Computed values

With HSE06, we obtain for Gd<sub>3</sub>CuO<sub>6</sub> (gadolinium copper oxide) (P-1) (temperature: 300) a relative contribution of four-phonon processes to the scattering of heat-carrying modes at 300 K, from the Boltzmann transport equation with HSE06 of 14.3 % and a phonon mean free path at which the normalized cumulative κ<sub>L</sub> reaches 0.5 (BTE with HSE06, T = 300 K) of 23.3 nm.